Cu2TlAlSe4 (copper thallium aluminum selenide) [I-42m]; HSE06; volume 23.7 Å³ per atom
Fe3Co4 intermetallic [R-3m]; r²SCAN; unscreened plasma energy of free electrons 6.99 eV; least unscreened plasma energy over polarisations 6.83 eV; lowest plasmon 8.80 eV; sunlight absorbed by an opaque piece 36 %; daylight through a 10 nm film 26 %; width of hyperbolic range 0.00 eV
LaMn4Am3O12 (lanthanum manganese americium oxide) [Pm]; r²SCAN+U; mean Bader charge (La) 2.15 e; mean Bader charge (Mn) 1.79 e; mean Bader charge (Am) 2.10 e; mean Bader charge (O) -1.30 e
Ti3VRh2 intermetallic [Cmmm]; r²SCAN; nearest neighbours (Ti–V) 2.65 Å; nearest neighbours (Ti–Rh) 2.68 Å
Sb4Se4TeS [P2/m]; r²SCAN+rVV10; formation energy -0.23 eV per atom
Li2CdSiO4 [Pmn21], at 600 K; r²SCAN; lattice thermal conductivity within one 100 nm grain (a) 3.2 W/(m K); lattice thermal conductivity within one 100 nm grain (b) 1.7 W/(m K); lattice thermal conductivity within one 100 nm grain (c) 2.4 W/(m K)
VGe2 (vanadium germanide) [P6222]; r²SCAN; volume 14.4 Å³ per atom
Ag3Te2 [P4mm]; r²SCAN+rVV10; resistivity times mean free path along worst axis 29.4 ×10⁻¹⁶ Ω m²
BaSrZr2O6 [Cmmm]; r²SCAN (remark: has imaginary modes); most imaginary phonon frequency -107 cm-1; highest phonon frequency 807 cm-1
Zr3Ru4Zn intermetallic [R-3m]; r²SCAN; absorption of a small sphere in water (400 to 700 nm) 8.5 μm²/μm³; absorption of a small sphere in water (700 to 1350 nm) 5.8 μm²/μm³
Rb4B9S9 [P-1]; r²SCAN; theoretical least direct gap 3.45 eV
Co2GaGe (cobalt gallium germanide) [Fm-3m]; HSEsol; magnetic moment 0.44 μB per atom
Cu2O (copper oxide) [Pn-3m], magnesium–hydrogen defect pair (Mg(Cu)–H(i)); HSE06 (remark: the host may rearrange around Mg_Cu–H_i(+1); shallow levels aren't counted); highest stable charge 1 e
In2Al2P3As [P3m1]; r²SCAN; volume 23.6 Å³ per atom
Ag2CdSnTe2Se2 [Fmm2], p-type carriers; HSE06+SOC; Seebeck coefficient at 300 K (doping 1e+18 per cm³) 381 μV/K; Seebeck coefficient at 300 K (doping 1e+19 per cm³) 208 μV/K; Seebeck coefficient at 300 K (doping 1e+20 per cm³) 98 μV/K; Seebeck coefficient at 300 K (doping 1e+21 per cm³) 51 μV/K
Li2NiO2 [P-3m1]; r²SCAN+DMFT at 600 K; magnetic ions' share of the states at the poorer edge of the gap by DMFT, taken as 0 if there is no gap or a wide band sets it 48 %
Rb3Mn2GeBr9 [P-3m1]; HSE06; sizes of the largest moments within atomic spheres (Mn) 4.51 μB
Y2PtSi3 (yttrium platinum silicide) [Fmmm]; r²SCAN; elastic constant (C44) 63.2 GPa; elastic constant (C55) 85.4 GPa; elastic constant (C66) 60.7 GPa
Ca3LaCo8P8 [P4/mmm]; r²SCAN; volume 14.5 Å³ per atom
Ag3Bi intermetallic [P63/mmc]; HSE06; theoretical band gap with spin-orbit coupling 0.00 eV
RuIrGa2 intermetallic [Fm-3m]; r²SCAN (remark: metallic, and in good metals electrons carry most of the heat); bulk over shear modulus 2.13; longitudinal sound speed 5.43 km/s; transverse sound speed 2.92 km/s; mean sound speed 3.26 km/s; Debye temperature 406 K; minimum lattice thermal conductivity 1.1 W/(m K)
Ru6Cd5P (ruthenium cadmium phosphide) [Immm]; AM05; density of states within about 0.4 eV of the Fermi level 1.120 states/eV per atom; spin polarisation near the Fermi level -1.54 %; largest spin moment on one atom 0.422 μB
Ba2Cd2Au4LiZn [C222]; HSE06 (remark: doubtful); density of states within about 0.2 eV of the Fermi level 0.370 states/eV per atom
Hf14ZrReO32 (hafnium zirconium rhenium oxide) [P1]; HSE06; theoretical band gap 1.98 eV